Q: What does r²SCAN+rVV10 give for tetragonal CaZnBi2 intermetallic (space group I4/mmm)?
A: The Ca-3d N(EF) per eV per Ca atom is 0.15, the Zn-3d N(EF) per eV per Zn atom is 0.002, the Bi-6s N(EF) per eV per Bi atom is 0.010 and the Bi-6p N(EF) per eV per Bi atom is 0.21.